Simulation summary

We ran r2SCAN+U+rVV10 on tetragonal Cs<sub>2</sub>VCl<sub>5</sub>F (space group I4mm) and found that its energy above hull is 2 meV/atom and its density is 3.35 g/cm³.
We ran DFT (r2SCAN) on tetragonal Mg<sub>4</sub>P<sub>2</sub>O (space group I4/mmm) and found that its energy above hull is 94 meV/atom, its cohesive energy is 3.69 eV/atom and its density is 2.68 g/cm³.
We ran r2SCAN+rVV10 on triclinic C<sub>16</sub>H<sub>30</sub>N<sub>4</sub>O<sub>2</sub>S<sub>2</sub> (space group P-1) and found that its energy above hull is 122 meV/atom, its cohesive energy is 4.37 eV/atom and its density is 1.36 g/cm³.
We ran r2SCAN+rVV10 on monoclinic NaLiGe<sub>2</sub>Br<sub>6</sub> (space group C2/c) and found that its energy above hull is 30 meV/atom, its cohesive energy is 2.99 eV/atom and its density is 3.72 g/cm³.
When monoclinic Sr2CoMoO6 (space group C2/m) is calculated with r2SCAN+U, the energy above hull is 0.0 meV/atom and the density is 5.71 g/cm³.
When Tl2ScF5 (space group C2/c) is calculated with DFT (r2SCAN), the energy above hull is 0.0 meV/atom, the cohesive energy is 4.69 eV/atom, the density is 6.38 g/cm³ and the formation energy with spin-orbit coupling is -3.063 eV/atom.
When orthorhombic calcium zirconium oxide is calculated with DFT (r2SCAN), the energy above hull is 0.0 meV/atom, the cohesive energy is 6.85 eV/atom and the density is 4.62 g/cm³. When it is measured, the density is 4.621 g/cm³ (perovskite type, X-ray cell volume).
We ran DFT (r2SCAN) on Zn2NBr (space group Pnma) and found that its energy above hull is 0.0 meV/atom, its cohesive energy is 2.78 eV/atom and its density is 5.16 g/cm³.
We ran r2SCAN+U on monoclinic Tl<sub>2</sub>WCl<sub>2</sub>F<sub>4</sub> (space group C2/m) and found that its energy above hull is 0.0 meV/atom and its density is 6.46 g/cm³.
We ran r2SCAN+rVV10 on triclinic C<sub>16</sub>H<sub>13</sub>NO (space group P-1) and found that its energy above hull is 160 meV/atom, its cohesive energy is 5.28 eV/atom and its density is 1.39 g/cm³.
We ran r2SCAN+rVV10 on tetragonal K<sub>2</sub>GaI<sub>5</sub> (space group I4mm) and found that its energy above hull is 130 meV/atom, its cohesive energy is 2.54 eV/atom, its density is 3.78 g/cm³ and its formation energy with spin-orbit coupling is -1.016 eV/atom.
When orthorhombic Ba<sub>2</sub>ZnAs<sub>2</sub> (space group Ibam) is calculated with r2SCAN+rVV10, the energy above hull is 0.0 meV/atom, the cohesive energy is 3.62 eV/atom and the density is 5.39 g/cm³.
When cubic magnesium thiochromite (MgCr<sub>2</sub>S<sub>4</sub>) (space group Fd-3m) is calculated with DFT (r2SCAN), the energy above hull is 0.0 meV/atom, the cohesive energy is 4.18 eV/atom and the density is 3.23 g/cm³.
When monoclinic C<sub>10</sub>H<sub>18</sub>N<sub>2</sub>S<sub>2</sub> (space group C2/c) is calculated with r2SCAN+rVV10, the energy above hull is 125 meV/atom, the cohesive energy is 4.32 eV/atom and the density is 1.30 g/cm³.
When trigonal PaSeSBr (space group P3m1) is calculated with r2SCAN+rVV10, the energy above hull is 104 meV/atom, the cohesive energy is 5.05 eV/atom, the density is 6.01 g/cm³ and the formation energy with spin-orbit coupling is -1.530 eV/atom.
We ran DFT (r2SCAN) on ZnAuF6 (space group R-3) and found that its energy above hull is 48 meV/atom, its cohesive energy is 2.88 eV/atom, its density is 6.04 g/cm³ and its formation energy with spin-orbit coupling is -1.634 eV/atom.
When triclinic C<sub>7</sub>H<sub>14</sub>NNaO<sub>9</sub>P<sub>2</sub> (space group P-1) is calculated with r2SCAN+rVV10, the energy above hull is 149 meV/atom, the cohesive energy is 4.59 eV/atom and the density is 1.83 g/cm³.
We ran DFT (r2SCAN) on monoclinic MnHC<sub>2</sub>O<sub>3</sub> (space group P2<sub>1</sub>/c) and found that its energy above hull is 245 meV/atom, its cohesive energy is 5.25 eV/atom and its density is 2.91 g/cm³.
We ran DFT (r2SCAN) on monoclinic AgBSe<sub>2</sub> (space group P2<sub>1</sub>) and found that its energy above hull is 87 meV/atom, its cohesive energy is 3.62 eV/atom and its density is 5.07 g/cm³.
When orthorhombic K<sub>2</sub>BrClF<sub>8</sub> (space group Immm) is calculated with DFT (r2SCAN), the energy above hull is 26 meV/atom, the cohesive energy is 2.57 eV/atom and the density is 3.02 g/cm³.
We ran DFT (r2SCAN) on monoclinic Ag<sub>3</sub>GeP<sub>7</sub> (space group P2<sub>1</sub>/m) and found that its energy above hull is 0.0 meV/atom, its cohesive energy is 3.35 eV/atom and its density is 4.82 g/cm³.
When Cu(O2)F2 (space group C2/m) is calculated with r2SCAN+rVV10, the energy above hull is 54 meV/atom, the cohesive energy is 3.41 eV/atom and the density is 3.40 g/cm³.
We ran r2SCAN+rVV10 on monoclinic KLi<sub>2</sub>Tl<sub>3</sub>I<sub>6</sub> (space group C2/m) and found that its energy above hull is 41 meV/atom, its cohesive energy is 2.72 eV/atom, its density is 5.36 g/cm³ and its formation energy with spin-orbit coupling is -1.010 eV/atom.
We ran r2SCAN+rVV10 on triclinic C<sub>11</sub>H<sub>10</sub>BF<sub>2</sub>IN<sub>2</sub> (space group P-1) and found that its energy above hull is 215 meV/atom, its cohesive energy is 5.06 eV/atom, its density is 2.06 g/cm³ and its formation energy with spin-orbit coupling is -0.349 eV/atom.